{"formula": "WC-type hafnium monosulfide", "xc": "DFT (r2SCAN)", "bulk modulus [GPa]": 160}
{"formula": "Zn8Ni4Zr", "sg": "No. 139", "xc": "DFT (r2SCAN)", "bulk modulus [GPa]": 138}
{"formula": "Sc4In2O", "sg": "I4/mmm", "xc": "DFT (r2SCAN)", "bulk modulus [GPa]": 83}
{"formula": "W2Ru5Al", "sg": "Amm2", "case": "on the lattice of W2Ru5Co", "xc": "PET-OMat-S (machine-learned potential)", "bulk modulus [GPa]": 314}
{"formula": "FeBPO4(OH)2", "sg": "P3221", "xc": "r2SCAN+U", "bulk modulus [GPa]": 94}
{"formula": "Al2Ag2La", "sg": "No. 139", "xc": "DFT (r2SCAN)", "bulk modulus [GPa]": 81}
{"formula": "IrAgBa2S4", "sg": "No. 38", "case": "superlattice period 2 + 2", "xc": "PET-MAD-S 1.6 (machine-learned potential)", "bulk modulus [GPa]": 43}
{"formula": "(H3O)Na3(UO2)2(SeO3)4·H2O", "sg": "No. 2", "xc": "r2SCAN+rVV10", "bulk modulus [GPa]": 32}